Simulation summary

crystal; space group; system; method; remark; result
Ba2P7I; P21/m; -; r2SCAN+rVV10; -; "smallest phosphorus–phosphorus separation d_min 2.15 Å; Ba–P nearest-neighbor distance 3.34 Å; Ba–I nearest-neighbor distance 3.48 Å"
La0.7Bi1.3Sn2O7; Fd-3m; configurationally random alloy; hybrid DFT (HSE06); The cell didn't keep the structure that is given, since the atoms of one kind of site moved 0.31 Å together, so its values are those of a distorted form; calculated bandgap 4.3 eV